According to r2SCAN, Zr2Si2TeS in #99 has a permittivity at 633 nm (ε1) of 9.1 and a permittivity at 633 nm (ε2) of 13.
According to r2SCAN, AlIn5La6 in #71 has a width of hyperbolic range of 0.00 eV and a mean interband ε2 from 800 to 2500 nm of 39.
According to HSE06, SnSi5C6 in #1 has a calculated band gap of 1.0 eV.
At the r2SCAN level, the (110) face of Pd2YSb in #225 (terminated by Pd2YSb over Pd2YSb) shows a tensile surface stress averaged over directions of 2.1 N/m.
According to r2SCAN, Zn3S2Te in P3m1 (-0.5% biaxial strain in the (0001) plane) has a volume of 22 Å³/atom.
At the r2SCAN+U level, Fe2V4O13 in P21/c shows an electrons per atom (filled shells, Fe 3d) of 5.5, a band centre from the valence band top (filled shells, Fe 3d) of -5.58 eV, an electrons per atom (filled shells, V 3d) of 2.9, a band centre from the valence band top (filled shells, V 3d) of -3.25 eV, an electrons per atom (filled shells, O 2p) of 4.8 and a band centre from the valence band top (filled shells, O 2p) of -2.32 eV.
At the r2SCAN+U, scaled to measurement level, SrTa2O6 (strontium metatantalate) in #162 (ion: Mn2+, site: Sr) shows an energy of Mn²⁺'s emission from r2SCAN+U of 2.57 eV.
According to r2SCAN, the (102) face of GaInAg2S4 in #82 (terminated by Ag2InGaS3 over S, from the bulk band edges) has a surface ionization energy of 6.0 eV.
According to r2SCAN+rVV10, face-centered cubic Pt (100)/stannite-type Ag2ZnSnS4 (001) has a shortest distance across of 2.32 Å and an interface dipole of 1.47 eV.
According to r2SCAN, AuRh2Cr in #123 has a states at the Fermi level of 0.80 per eV per atom.
At the r2SCAN+SOC level, InCa3As2N in #71 (remark: The undoped crystal's own electrons and holes change the coefficient by 10 μV/K or more up to 10¹⁹ per cm³ at 300 K, up to 10²⁰ at 600 K and up to 10²⁰ at 900 K, and the second set's often at heavier doping and lower temperature too. Those values, of which some even have their sign reversed, hang on the gap, and on giving electrons and holes the same relaxation time. r2SCAN usually makes a gap too narrow. HSE06 gives these bands a gap of 0.02 eV) shows a undoped carriers of each sign (300 K) of 3e+18 per cm³, a undoped carriers of each sign (600 K) of 1.3e+19 per cm³ and a undoped carriers of each sign (900 K) of 3.4e+19 per cm³.
According to r2SCAN, VNbZrN3 in #8 has a density of states within about 0.2 eV of the Fermi level of 0.535 states/eV per atom, a Drude plasma energy (mean over directions) of 2.880 eV and a resistivity times mean free path, ρλ (mean over directions) of 16.39 10⁻¹⁶ Ω m².
At the HSE06 level, C9H13NO3 in P-1 shows a calculated band gap of 6.0 eV.
According to r2SCAN, TiVP in Pnma has a permittivity at 633 nm (ε1) of 0.61 and a permittivity at 633 nm (ε2) of 25.
At the HSE06+SOC level, electrons in SrGe(PO4)2 in C2/m shows a highest power factor over relaxation time (300 K) of 6.5 ×10¹⁰ W/(m K² s), a highest power factor over relaxation time (600 K) of 20 ×10¹⁰ W/(m K² s) and a highest power factor over relaxation time (900 K) of 33 ×10¹⁰ W/(m K² s).
At the r2SCAN+SOC level, BiCa3P in #62 (remark: The undoped crystal's own electrons and holes change the coefficient by 10 μV/K or more up to 10¹⁸ per cm³ at 900 K, and the second set's often at heavier doping and lower temperature too. Those values hang on the gap, and on giving electrons and holes the same relaxation time. r2SCAN usually makes a gap too narrow) shows a undoped Seebeck coefficient (a, 600 K) of -280 μV/K, a undoped Seebeck coefficient (a, 900 K) of -210 μV/K, a undoped Seebeck coefficient (b, 600 K) of 418 μV/K, a undoped Seebeck coefficient (c, 600 K) of -447 μV/K and a undoped Seebeck coefficient (c, 900 K) of -306 μV/K.
According to r2SCAN, CoSc4As in #62 has a states at the Fermi level of 0.45 per eV per atom.
According to PBEsol, LaSbS2Br2 in #14 has a formation energy of -1.3 eV/atom.
According to r2SCAN+rVV10, hexagonal BaAg5 (0001)/hexagonal SrPd5 (11-21) has a work of separation of 2.41 J/m², a shortest distance across of 2.64 Å and a contact potential of 0.200 eV.
According to r2SCAN+rVV10, AgLi2Br2Cl in #36 has an electron density of states mass of 0.43 m_e, an effective density of conduction states at 300 K of 7.1e+18 per cm³, a distance to the next conduction band of 1.89 eV, a hole mass of 5.6 m_e, a hole density of states mass of 6.9 m_e and an effective density of valence states at 300 K of 4.5e+20 per cm³.
At the PET-OMAD-S (machine-learned potential) level, Na2CaHfTe4 in P2/m (-1.6% biaxial strain in the (001) plane) shows a lowest optical phonon at the zone centre (negative if imaginary) of 45.16 cm⁻¹.
According to r2SCAN+rVV10, La6CuSe5 in C2/m has an absorption of a small sphere in water (400 to 700 nm) of 25 μm²/μm³ and an absorption of a small sphere in water (700 to 1350 nm) of 12 μm²/μm³.
According to HSE06, Se on As's site in As2Se3 in Pnma (site 4c at 0.37 0.25 0.96) (remark: The perfect crystal gains by a distortion that a defect or a carrier set off in another calculation, so it is probably unstable at 0 K, and these numbers are for the undistorted form) has a transition level above valence band (+1/-1) of 0.76 eV and a transition level below conduction band (+1/-1) of 0.51 eV.
According to HSE06, Ni2CdF6 in #136 has a calculated least direct gap of 5.34 eV.